Computed values

Calculations on Cu4FeAl5 [#123] with DFT (PBEsol) yield an optical reflectivity at a wavelength of 589 nm of 69.01 %, an imaginary refractive index (589 nm) of 4.716 and an imaginary refractive index (193 nm) of 2.200.

With DFT (PBEsol), we obtain for Pd5AgP [#123] an optical reflectivity at a wavelength of 589 nm of 57.03 %, an index of refraction at 589 nm of 2.466, an imaginary refractive index (589 nm) of 3.308 and an imaginary refractive index (193 nm) of 1.491.

Calculations on Cd2ZnS2Se [#107] with DFT (PBEsol) yield an optical reflectivity at a wavelength of 589 nm of 33.33 %, an index of refraction at 589 nm of 3.713, an imaginary refractive index (589 nm) of 0.252, an index of refraction at 193 nm of 1.358 and an imaginary refractive index (193 nm) of 2.004.

With DFT (r2SCAN), we obtain for SrP3 [#12] (under 1 GPa) an optical reflectivity at a wavelength of 589 nm of 33.44 %, an index of refraction at 589 nm of 3.656, an imaginary refractive index (589 nm) of 0.541, an index of refraction at 193 nm of 2.079 and an imaginary refractive index (193 nm) of 2.270.

With DFT (PBEsol), we obtain for Na2Li2TiS2O2 [C2/m] (at 4 GPa) an optical reflectivity at a wavelength of 589 nm of 26.00 %, an index of refraction at 589 nm of 2.838, an imaginary refractive index (589 nm) of 0.781, an index of refraction at 193 nm of 1.877 and an imaginary refractive index (193 nm) of 1.056.

With DFT (PBEsol), we obtain for WAlSe4 [#12] an optical reflectivity at a wavelength of 589 nm of 41.04 %, an imaginary refractive index (589 nm) of 2.049, an index of refraction at 193 nm of 1.839 and an imaginary refractive index (193 nm) of 2.320.

With DFT (PBEsol), we obtain for CeOF (cerium oxyfluoride) [#129] an optical reflectivity at a wavelength of 589 nm of 8.803 %, an index of refraction at 589 nm of 1.382, an imaginary refractive index (589 nm) of 0.623, an index of refraction at 193 nm of 2.148 and an imaginary refractive index (193 nm) of 0.187.

With DFT (PBEsol), we obtain for Cu3Au-type TiPt3 (ε_[110] = -1%, uniaxial) an optical reflectivity at a wavelength of 589 nm of 58.75 %, an index of refraction at 589 nm of 5.009, an imaginary refractive index (589 nm) of 3.530, an index of refraction at 193 nm of 1.245 and an imaginary refractive index (193 nm) of 1.767.

With DFT (PBEsol), we obtain for Zr3Pd3Al2Ga [#40] an optical reflectivity at a wavelength of 589 nm of 58.98 %, an index of refraction at 589 nm of 3.508, an imaginary refractive index (589 nm) of 3.727, an index of refraction at 193 nm of 1.385 and an imaginary refractive index (193 nm) of 2.025.